Calculated properties

| Formula | Space group | Method | Result |
|---|---|---|---|
| Cs2RuI6 | Fm-3m, #225 | DFT (PBEsol) | cell volume V (Z = 4) 1398 Å³ |
| BaBi2 | Cmcm, #63 | r²SCAN+rVV10 | cell volume V 440.6 Å³; number of atoms in the cell 12 |